Simulation summary

Calculations on SrPbI4 (P2/m) with r2SCAN+rVV10 shifted to the HSE06 gap yield a direct optical absorption onset E<sub>onset</sub> at 1 μm⁻¹ of 3.78 eV, a calculated onset energy in excess of the band gap E<sub>g</sub> of 0.21 eV, a direct optical absorption onset E<sub>onset</sub> at 10 μm⁻¹ of 4.17 eV, a linear absorption coefficient (direct transitions, 589 nm) of 0.00 per μm and a η<sub>max</sub> of an ideal 0.5 μm thick solar cell (direct transitions only) of 0.3 %.
With r2SCAN+rVV10 shifted to the HSE06 gap, we obtain for Sr3In2O5Br2 (I4/mmm) a direct optical absorption onset E<sub>onset</sub> at 1 μm⁻¹ of 4.27 eV, a calculated onset energy in excess of the band gap E<sub>g</sub> of 1.05 eV, a direct optical absorption onset E<sub>onset</sub> at 10 μm⁻¹ of 5.39 eV, a linear absorption coefficient (direct transitions, 589 nm) of 0.00 per μm and a η<sub>max</sub> of an ideal 0.5 μm thick solar cell (direct transitions only) of 0.0 %.
Calculations on tetragonal FeZnMg<sub>6</sub>O<sub>8</sub> (P4/mmm) with r2SCAN+U shifted to the HSE06 gap yield a direct optical absorption onset E<sub>onset</sub> at 1 μm⁻¹ of 4.73 eV, a calculated onset energy in excess of the band gap E<sub>g</sub> of 1.82 eV, a direct optical absorption onset E<sub>onset</sub> at 10 μm⁻¹ of 5.56 eV, a linear absorption coefficient (direct transitions, 589 nm) of 0.00 per μm and a η<sub>max</sub> of an ideal 0.5 μm thick solar cell (direct transitions only) of 0.0 %.
Calculations on Gd2O2Se (P63/mmc) with r2SCAN shifted to the HSE06 gap yield a direct optical absorption onset E<sub>onset</sub> at 1 μm⁻¹ of 3.62 eV, a calculated onset energy in excess of the band gap E<sub>g</sub> of 0.53 eV, a direct optical absorption onset E<sub>onset</sub> at 10 μm⁻¹ of 4.29 eV, a linear absorption coefficient (direct transitions, 589 nm) of 0.00 per μm and a η<sub>max</sub> of an ideal 0.5 μm thick solar cell (direct transitions only) of 0.9 %.